* scheelite LuNbO4 [I41/a]: r2SCAN+D3(BJ)-ATM ⟨ε∞⟩ 4.590, n_avg (long-wavelength limit, mean over directions) 2.142, linear birefringence (e-ray index minus o-ray index) -0.078
* Si₃GeN₄ [#6]: LDA ⟨ε∞⟩ 5.497, n_avg (long-wavelength limit, mean over directions) 2.345